Computed values

r2SCAN+rVV10 gives HfCCl in C2/m a total spin moment of 0.00 μB/formula unit.
DFT (r2SCAN) predicts that SrGaSn in P63/mmc has a net magnetic moment of 0.00 μB/formula unit.
DFT (r2SCAN) gives Sn<sub>8</sub>Ir<sub>4</sub>Mo<sub>3</sub> in P-3m1 (remark: the magnetic order is undecided) a magnetic moment per formula unit of 1.43 μB.
r2SCAN+U gives NiFe2SiO6 in Pna21 a total spin moment per formula unit of 2.0 μB.
r2SCAN+D3 gives AuBe5-type Ni<sub>5</sub>Zr in F-43m a net moment of 1.53 μB per formula unit.
DFT (r2SCAN) predicts that Fe4Sn2O9F2 in C2/m has a net magnetic moment per formula unit of 0.00 μB.
hybrid DFT (HSE06) predicts that Cu2SiSe3 in Imm2 has a magnetic moment of 0.00 μB per formula unit.
DFT (r2SCAN) predicts that Al<sub>3</sub>Ag<sub>3</sub>Co<sub>2</sub> in P4/mmm (remark: another spin order may be lower) has a magnetic moment of 2.20 μB/formula unit.
B3LYP gives Pt7RhO15F in Pm a net magnetic moment of 0.00 μB per formula unit.
r2SCAN+D4 gives Ac<sub>2</sub>FrSbTe<sub>2</sub> in P-3m1 a net moment of 0.00 μB per formula unit.
r2SCAN+rVV10 predicts that PtBr4 in I41/a has a total spin moment of 0.00 μB/formula unit.
r2SCAN+rVV10 gives Cs3Y2US6 in C2/m a total magnetic moment of 3.0 μB/formula unit.